crystal; symmetry; theory; formation enthalpy [eV per atom]
La2TiPt3Ge4; P-4m2; r2SCAN; -1.01
Ni13Ga9; C2/m; r2SCAN; -0.38
Ni4Hg2ZnAl2; I4/mmm; PBEsol; -0.32
Ni5PtSe8; F-43m; r2SCAN; -0.34
Ba5Se2S2Te; Immm; HSE06; -2.22
Li2MnIrO6; C2; r2SCAN+U; -1.57
Cu2GaScTe4; I-4; LDA; -0.38
Rb6Al3H4F11; P4/mmm; r2SCAN; -2.65
BaZn2Si2O7; Cmcm; r2SCAN; -2.68
Gd7Sc8RhO16; C2/m; r2SCAN; -2.85
Ru2CuPtO8; Immm; PBEsol; -0.84
Y2RhIr; P4/mmm; r2SCAN; -0.88